Computed values

| Formula | Symmetry | Method | Result |
|---|---|---|---|
| ZrCoBN | P4/nmm, No. 129 | r²SCAN | distance to the convex hull 78 meV atom⁻¹; E_coh 6.42 eV/atom; Fermi-level density of states 0.57 per eV per atom; bare Sommerfeld coefficient 5.36 mJ/(mol K²); mass density 7.19 g/cm^3 |
| CaRuPtGe2 | I-4m2, No. 119 | r²SCAN | distance to the convex hull 0.0 meV atom⁻¹; E_coh 5.10 eV/atom; Fermi-level density of states 0.28 per eV per atom; bare Sommerfeld coefficient 3.35 mJ/(mol K²); mass density 8.81 g/cm^3; E_form (SOC) -0.726 eV/atom |
| RhIr2 | I4/mmm | r²SCAN | distance to the convex hull 8 meV atom⁻¹; E_coh 6.58 eV/atom; Fermi-level density of states 0.92 per eV per atom; bare Sommerfeld coefficient 6.54 mJ/(mol K²); mass density 19.21 g/cm^3; E_form (SOC) -0.027 eV/atom |
| Zr6Pt2P | P-62m, No. 189 | r²SCAN | distance to the convex hull 74 meV atom⁻¹; E_coh 6.32 eV/atom; Fermi-level density of states 0.82 per eV per atom; bare Sommerfeld coefficient 17.46 mJ/(mol K²); mass density 9.01 g/cm^3; E_form (SOC) -0.893 eV/atom |
| Sc3TaN4 | Cmmm, No. 65 | r²SCAN | distance to the convex hull 35 meV atom⁻¹; E_coh 6.90 eV/atom; Fermi-level density of states 0.21 per eV per atom; bare Sommerfeld coefficient 4.00 mJ/(mol K²); mass density 7.01 g/cm^3; E_form (SOC) -1.994 eV/atom |
| HfPt4Al3 | R-3m, No. 166 | r²SCAN | distance to the convex hull 107 meV atom⁻¹; E_coh 6.05 eV/atom; Fermi-level density of states 0.31 per eV per atom; bare Sommerfeld coefficient 5.84 mJ/(mol K²); mass density 13.82 g/cm^3; E_form (SOC) -1.042 eV/atom |
| Mg6InGa6 | Immm, No. 71 | r²SCAN | distance to the convex hull 103 meV atom⁻¹; E_coh 2.35 eV/atom; Fermi-level density of states 0.39 per eV per atom; bare Sommerfeld coefficient 12.1 mJ/(mol K²); mass density 4.35 g/cm^3 |
| Y3Se2 | R-3m, No. 166 | r2SCAN+rVV10 | distance to the convex hull 0.0 meV atom⁻¹; E_coh 5.33 eV/atom; Fermi-level density of states 0.49 per eV per atom; bare Sommerfeld coefficient 5.75 mJ/(mol K²); mass density 5.37 g/cm^3 |
| C16H8Br6IS12 | P-1, No. 2 | r2SCAN+rVV10 | distance to the convex hull 241 meV atom⁻¹; E_coh 4.25 eV/atom; Fermi-level density of states 0.11 per eV per atom; bare Sommerfeld coefficient 11.6 mJ/(mol K²); mass density 2.73 g/cm^3; E_form (SOC) 0.151 eV/atom |
| CrRh3Ir12 | P4/mmm, No. 123 | r²SCAN | distance to the convex hull 16 meV atom⁻¹; E_coh 6.65 eV/atom; Fermi-level density of states 0.87 per eV per atom; bare Sommerfeld coefficient 33.0 mJ/(mol K²); mass density 19.77 g/cm^3; E_form (SOC) -0.075 eV/atom |
| Y2Au5Si3 | Cmc21 | r²SCAN | distance to the convex hull 44 meV atom⁻¹; E_coh 4.51 eV/atom; Fermi-level density of states 0.23 per eV per atom; bare Sommerfeld coefficient 5.5 mJ/(mol K²); mass density 11.1 g/cm^3; E_form (SOC) -0.599 eV/atom |
| ThCr2Si2-type SrCo2Si2 | I4/mmm, No. 139 | r²SCAN | distance to the convex hull 0.0 meV atom⁻¹; E_coh 4.57 eV/atom; Fermi-level density of states 0.32 per eV per atom; bare Sommerfeld coefficient 3.70 mJ/(mol K²); mass density 5.26 g/cm^3 |